{"formula": "tetragonal U₂RhC₂", "sg": "I4/mmm, #139", "xc": "r²SCAN", "formation energy [eV/atom]": -0.4}
{"formula": "alpha-aluminum orthophosphate", "xc": "r2SCAN, of the electrons alone, at long wavelengths", "birefringence": 0.009, "refractive index": 1.537, "lab value": "refractive index = 1.524 (berlinite, at 589 nm)"}
{"formula": "NaPdH", "sg": "P-6m2", "xc": "r²SCAN", "calculated band gap [eV]": 0.0}
{"formula": "triclinic Ba₂CoO₃", "sg": "P-1, #2", "case": "double counting: following, kelvin: 600", "xc": "PBEsol+DMFT at 600 K", "magnetic ions' share of the states at the poorer edge of the gap by DMFT, taken as 0 if there is no gap or a wide band sets it [%]": 49}
{"formula": "B2 MgAu", "sg": "Pm-3m", "xc": "GGA-PBEsol", "lattice constant a [Å]": 3.256, "density [g/cm³]": 10.65, "mean distance to the nearest neighbour [Å]": 2.820, "mean distance from Au to its 8 nearest neighbours [Å]": 2.820, "lab value": "a = 3.266 Å (CsCl type (B2))"}
{"formula": "monoclinic Th₂Rh₂Pb", "sg": "C2/c, #15", "xc": "r²SCAN", "net magnetic moment [μB/atom]": 0.0}
{"formula": "tetragonal BZO (BaZrO₃)", "sg": "I4/mcm, #140", "xc": "r²SCAN", "calculated least direct gap [eV]": 3.74, "lab value": "BaZrO3 (cubic perovskite, Pm-3m): smallest direct gap = 5.3 eV (Gamma-Gamma)"}
{"formula": "cubic Ge₅C₃", "sg": "P-43m, #215", "xc": "PBE0", "calculated band gap [eV]": 0.0}